Simulation summary

We ran r2SCAN+rVV10, averaged at 300 K on Ge2SiH (space group P1) and found that its average hole effective mass is 0.46 m_0.